First-principles data

* Sr₀.₅Pb₀.₅SnO₃–SrZr₀.₅Ti₀.₅O₃ heterointerface grown on SrZr₀.₅Ti₀.₅O₃(001): a dielectric-dependent hybrid + SOC valence-band edge of Sr₀.₅Pb₀.₅SnO₃ above that of SrZr₀.₅Ti₀.₅O₃ 0.675 eV, calculated Eg(Sr₀.₅Pb₀.₅SnO₃) 3.359 eV, calculated Eg(SrZr₀.₅Ti₀.₅O₃) 4.598 eV
* Ba₀.₅Sr₀.₅TiO₃–YInO₃ heterointerface grown on Ba₀.₅Sr₀.₅TiO₃(001): a dielectric-dependent hybrid + SOC valence-band edge of Ba₀.₅Sr₀.₅TiO₃ above that of YInO₃ 0.215 eV, calculated Eg(Ba₀.₅Sr₀.₅TiO₃) 3.286 eV, calculated Eg(YInO₃) 4.871 eV